{"compound": "cubic CsNiCl3", "space_group": "Pm-3m", "method": "PBE", "unit cell volume [Å³]": 121.4, "number of atoms in the cell": 5, "volume per atom [Å³]": 24.29}
{"compound": "CaCu2GaSi", "space_group": "I4mm", "method": "LAK", "unit cell volume [Å³]": 174.1, "number of formula units Z": 2, "volume per atom [Å³]": 17.41}
{"compound": "rock-salt InP", "space_group": "Fm-3m", "method": "GFN1-xTB (tight binding)", "conventional cell volume [Å³]": 160.5, "number of formula units Z": 4}
{"compound": "Hf2Fe3Ge", "space_group": "R-3m", "method": "r2SCAN", "cell volume V (hexagonal axes) [Å³]": 263.2, "number of formula units Z": 3, "volume per atom [Å³]": 14.62}